Task: estimate the PET-OMAD-S (machine-learned potential) result for SrSnTi2Se6 [P4/mmm, tetragonal].
Answer: volume of the unit cell 240.0 Å³ and number of formula units Z 1

Task: estimate the PBEsol result for In2PAs [Ima2, orthorhombic].
Answer: volume of the unit cell 852.0 Å³ and number of formula units Z 8

Q: What does r2SCAN give for SrTiO3 [P4mm]?
A: The volume of the unit cell is 59.69 Å³, the number of atoms in the cell is 5 and the volume per atom is 11.94 Å³.

Q: What does HSE06+D3(BJ) give for ScSeCl [P63mc, hexagonal]?
A: The volume of the unit cell is 141.9 Å³ and the number of formula units Z is 2.

Q: What does optB88-vdW give for Cs2TaBr2Cl2I2 [Fmmm, orthorhombic]?
A: The volume of the unit cell is 1281 Å³ and the number of formula units Z is 4.

Q: What does r2SCAN give for wurtz-stannite Li2CdSnS4?
A: The volume of the unit cell (16 atoms) is 365.1 Å³.

Q: What does r2SCAN give for ZrAuCuIn [F-43m, cubic]?
A: The volume of the unit cell is 287.9 Å³ and the number of atoms in the cell is 16.

Q: What does HSE06 give for Ba3Ti2S7 [I4/mmm, tetragonal]?
A: The volume of the unit cell (Z = 2) is 575.7 Å³.

Q: What does SCAN give for alpha-Ti [P63/mmc]?
A: The volume of the unit cell is 34.16 Å³, the number of atoms in the cell is 2 and the volume per atom is 17.08 Å³.

Task: estimate the r2SCAN result for LiPtSb2 [P-3m1, trigonal].
Answer: volume of the unit cell 86.16 Å³ and number of formula units Z 1

Q: What does PET-MAD-S 1.6 (machine-learned potential) give for Cu2CdSnS2Se2 [Fmm2, orthorhombic]?
A: The volume of the unit cell is 730.9 Å³, the number of formula units Z is 4 and the volume per atom is 22.84 Å³.

Q: What does r²SCAN+rVV10 give for MoGa2 [Cmcm]?
A: The volume of the unit cell (Z = 4) is 179.6 Å³.